TaMnIr6 in P4/mmm (spins parallel) was studied in LDA, where its largest spin moment on one atom equals 2.725 μB. Within r2SCAN+D3(BJ)-ATM, wurtzite cadmium sulfide in P6_3mc, no. 186 ([0001] axis strained uniaxially by -1%) is found to have a static dielectric constant of 8.7. Experiment gives unstrained CdS (P63mc) a static permittivity of 9.02 (single crystal, 300 K, component for shear acoustic mode). Within r2SCAN+rVV10, La3Au3Bi4 in I-43d is found to have a vibrational free energy (50 K) of 15 meV/atom, a vibrational free energy (100 K) of 6 meV/atom, a vibrational free energy (200 K) of -27 meV/atom, a vibrational free energy (298 K) of -72 meV/atom, a vibrational free energy (600 K) of -253 meV/atom and a vibrational free energy (1000 K) of -555 meV/atom. Within vdW-DF-C09, Rh substituting for Sr in tetragonal SrHfO3 in I4/mcm (1 in 6) is found to have a calculated widest gap near the Fermi level of 2.300 eV and a calculated gap between filled and empty levels of 0.000 eV. Experiment gives undoped SrHfO3 (cubic perovskite, Pm-3m) a band gap of 6.1 eV. CuDy3GeS7 in P6_3, no. 173 was studied in r²SCAN, where its largest longitudinal e equals 1.77 C/m², its largest longitudinal d equals 65.2 pC/N, its largest shear d equals 68.8 pC/N, its size of hydrostatic d equals 20.0 pC/N, its largest longitudinal g equals 238 mV m/N and its largest thickness coupling k2 equals 24.9 %. an Al12CdO24Sn5(10-2) slab in P1, no. 1 was studied in r²SCAN, where its surface energy equals 0.98 J/m². The (11-2) surface of La2NiRhO6 in P21/c was studied in r²SCAN (remark: may be polar), where its surface energy equals 1.50 J/m². Within HSE06, F6SrTe in C2/m, no. 12 is found to have a formation energy of -2.80 eV per atom.